First-principles data

PET-OMAD-S (machine-learned potential) run on Na4HCl3 in Pm-3m (remark: doubtful: the cell and its end members may not have kept one structure) finished: E_mix (ref. NaCl and NaH, both Fm-3m) = 38.05 meV/atom